Computed values

Within DFT-PBEsol, AlGa3NP3 (space group R3m, no. 160) is found to have a unit cell volume (hexagonal axes, 24 atoms) of 431.2 Å³.
Within r2SCANh, Li3Cu2O4 (space group C2/m) is found to have a unit cell volume of 171.5 Å³ and a number of formula units Z of 2.
hafnium indium carbide MAX phase was studied in DFT (LDA), where its unit cell volume equals 134.2 Å³ and its number of formula units Z equals 2.
Within DFT-PBEsol, TaW4Nb (space group P-3m1) is found to have a volume of the conventional unit cell of 97.15 Å³ and a number of atoms in the cell of 6.
Within DFT-r2SCAN, As4MoV (space group Cm, no. 8) is found to have a volume of the conventional unit cell of 198.2 Å³ and a number of atoms in the cell of 12.
Within MACE-MPA-0 (machine-learned potential), Al3BAs4 (space group P-43m) is found to have a unit cell volume of 167.4 Å³ and a number of atoms in the cell of 8.
Within DFT-PBE, Al3N4Sc (space group Pm-3m, no. 221) is found to have a unit cell volume of 75.07 Å³, a number of formula units Z of 1 and a volume per atom of 9.384 Å³.
Within DFT-PBE, ScTaGe2Te2 (space group P4mm) is found to have a unit-cell volume (6 atoms) of 127.9 Å³.
TlAlS2 (space group C2/c) was studied in DFT-PBE, where its unit cell volume equals 458.1 Å³ and its number of formula units Z equals 4.
Within GAM, Ta3GaB3 (space group Imm2) (remark: doubtful: it relaxed to a cell whose proportions differ from the given one's by over 8%) is found to have a unit cell volume of 162.2 Å³ and a number of atoms in the cell of 14.
GaTi3 (space group Pm-3n, no. 223) was studied in DFT-PBEsol, where its unit cell volume equals 125.1 Å³ and its number of atoms in the cell equals 8.
LiN2Nb (space group P2/c, no. 13) was studied in r2SCAN+rVV10, where its conventional cell volume (Z = 2) equals 83.20 Å³.
Within PET-MAD-S 1.6 (machine-learned potential), Al4S2Se3 (space group C2/m, no. 12) is found to have a unit-cell volume (18 atoms) of 350.1 Å³.
Within PET-OMat-S (machine-learned potential), Al2TaTi (space group P2/m, no. 10) is found to have a conventional cell volume of 68.16 Å³, a number of formula units Z of 1 and a volume per atom of 17.04 Å³.
boron suboxide (B6O) (space group R-3m, no. 166) was studied in MACE-MPA-0 (machine-learned potential), where its cell volume V (hexagonal axes) equals 304.2 Å³ and its number of atoms in the cell equals 42.
LaSe8Ti4 (space group C2, no. 5) was studied in DFT-r2SCAN, where its unit cell volume equals 652.9 Å³ and its number of atoms in the cell equals 26.
Within DFT-PBE, CdCuO4Zn2 (space group Pm, no. 6) is found to have a unit-cell volume (8 atoms) of 106.0 Å³.
Within r2SCAN+U, BiClO2Sr (space group Cmcm, no. 63) is found to have a unit-cell volume of 401.0 Å³ and a number of formula units Z of 4.
Within r2SCAN+U, NiO8S2Sr (space group R-3, no. 148) is found to have a cell volume (hexagonal axes, Z = 3) of 417.6 Å³ and a volume per atom of 11.60 Å³.
Within DFT-r2SCAN, DyGe2Mn2 (space group I4/mmm, no. 139) is found to have a unit cell volume of 179.8 Å³ and a number of formula units Z of 2.
Ba2CdF6 (space group Immm, no. 71) was studied in r2SCAN+rVV10, where its unit cell volume (Z = 2) equals 307.5 Å³.
barium hexafluoronickelate(IV) (BaNiF6) (space group R-3m, no. 166) was studied in r2SCAN+U, where its unit cell volume (hexagonal axes) equals 323.3 Å³ and its number of atoms in the cell equals 24.
Within DFT-PBEsol, Mo2Ti2Zr (space group R-3m, no. 166) is found to have a unit-cell volume (hexagonal axes, Z = 3) of 252.8 Å³.
Within DFT-r2SCAN, BaCsPd6Si2 (space group P6/mmm, no. 191) is found to have a unit cell volume (10 atoms) of 245.7 Å³.